Computed values

[r²SCAN+rVV10] K2Sn2Si2O7 (P-3m1): unit-cell volume = 199.2 Å³, number of formula units Z = 1
[HSE06 hybrid DFT] LiIrS2 (P3m1): unit-cell volume = 68.42 Å³, number of formula units Z = 1
[MACE-MPA-0 (machine-learned potential)] Ca2ZnPAs (Cmc21): unit-cell volume = 462.7 Å³, number of formula units Z = 4
[DFT-LDA] Mo3Mn3Sn2 (Pm): unit-cell volume = 114.9 Å³, number of formula units Z = 1, volume per atom = 14.36 Å³
[r2SCAN meta-GGA] WNi3 (Pm-3n): unit-cell volume (Z = 2) = 94.16 Å³, volume per atom = 11.77 Å³
[GGA-PBEsol] Zr3V2Ag (P4/mmm): unit-cell volume = 108.9 Å³, number of formula units Z = 1
[r²SCAN+rVV10] NiAs-type CrTe (P63/mmc): unit-cell volume (4 atoms) = 93.52 Å³, volume per atom = 23.38 Å³
[GGA-PBEsol] Sr2Zn2As3 (C2/m): unit-cell volume = 653.0 Å³, number of formula units Z = 4
[SevenNet-l3i5+D3(BJ) (machine-learned potential)] KSr2AsO (P4/mmm): unit-cell volume = 124.3 Å³, number of atoms in the cell = 5
[GGA-PBEsol] Ag6CSe (P-6m2): unit-cell volume = 136.4 Å³, number of atoms in the cell = 8
[r²SCAN+rVV10] Cs2InBr5 (I4mm): unit-cell volume (16 atoms) = 639.8 Å³
[r2SCAN meta-GGA] AgSeF6 (Fm-3m): unit-cell volume (32 atoms) = 569.0 Å³